{"formula": "ZnPd₂Cd", "sg": "Fm3̄m", "xc": "optB88-vdW", "unit-cell volume [Å³]": 256.6, "number of atoms in the cell": 16}
{"formula": "GaCa₂Se₄", "sg": "P2₁/c", "xc": "PBEsol", "volume of the conventional unit cell (Z = 8) [Å³]": 1392, "volume per atom [Å³]": 24.86}
{"formula": "NbAlBa₂O₆", "sg": "P3̄m1", "xc": "r2SCAN", "volume of the unit cell (30 atoms) [Å³]": 393.9}
{"formula": "RbNaCdTe2", "sg": "C2", "xc": "PBEsol", "conventional cell volume (10 atoms) [Å³]": 336.2}
{"formula": "3C-SiC", "sg": "F-43m", "xc": "PET-MAD-S 1.6 (machine-learned potential)", "volume of the unit cell [Å³]": 82.74, "number of formula units Z": 4, "volume per atom [Å³]": 10.34}
{"formula": "Ti₃N₂O₃", "sg": "Cmc2₁", "xc": "MACE-MPA-0 (machine-learned potential)", "unit-cell volume (32 atoms) [Å³]": 379.5}
{"formula": "NbAl₅C₆", "sg": "C2/m", "xc": "MACE-MPA-0 (machine-learned potential)", "volume of the conventional unit cell [Å³]": 247.0, "number of atoms in the cell": 24}
{"formula": "GaInAl₂P₄", "sg": "Pm", "xc": "GFN1-xTB (tight binding)", "unit cell volume (8 atoms) [Å³]": 181.9}
{"formula": "MoBaSe₃", "sg": "Pm3̄m", "xc": "PBEsol", "volume of the unit cell [Å³]": 124.0, "number of formula units Z": 1}
{"formula": "ZnMgC", "sg": "P4̄3m", "xc": "vdW-DF3-opt1", "cell volume (12 atoms) [Å³]": 144.8, "volume per atom [Å³]": 12.06}
{"formula": "SnBaK₂Se₄", "sg": "I4̄2m", "xc": "r2SCAN", "conventional cell volume [Å³]": 503.7, "number of formula units Z": 2, "volume per atom [Å³]": 31.48}
{"formula": "NiTiLa₂O₆", "sg": "R3̄", "xc": "r2SCAN", "unit cell volume (hexagonal axes) [Å³]": 361.1, "number of formula units Z": 3}
{"formula": "MgZnO2", "sg": "Pmn21", "xc": "rigid-ion Morse (force field)", "unit-cell volume [Å³]": 98.97, "number of atoms in the cell": 8}
{"formula": "NpLaO₅", "sg": "C2/c", "xc": "r2SCAN", "conventional cell volume [Å³]": 476.8, "number of formula units Z": 4, "volume per atom [Å³]": 17.03}
{"formula": "Zn₃Rh₂", "sg": "I4/mmm", "xc": "r2SCAN", "volume of the conventional unit cell [Å³]": 133.8, "number of formula units Z": 2, "volume per atom [Å³]": 13.38}
{"formula": "V₂Hf₂CN₃", "sg": "Cmmm", "xc": "r2SCAN+rVV10", "unit cell volume [Å³]": 167.3, "number of atoms in the cell": 16, "volume per atom [Å³]": 10.45}